{"formula": "clinoenstatite (MgSiO3)", "sg": "P2_1/c", "xc": "rigid-ion Morse (force field)", "unit-cell volume [Å³]": 429.3, "number of formula units Z": 8}
{"formula": "RbKBa2Br6", "sg": "R3", "xc": "r²SCAN+rVV10", "cell volume V (hexagonal axes) [Å³]": 1274, "number of atoms in the cell": 30, "volume per atom [Å³]": 42.45}
{"formula": "rhombohedral Sb2Se3", "xc": "r²SCAN+D4", "unit-cell volume (hexagonal axes, Z = 3) [Å³]": 410.7, "volume per atom [Å³]": 27.38}
{"formula": "Cu4Lu3YC4", "sg": "I-42m", "xc": "PET-OMat-S (machine-learned potential)", "cell volume [Å³]": 366.1, "number of atoms in the cell": 24, "volume per atom [Å³]": 15.25}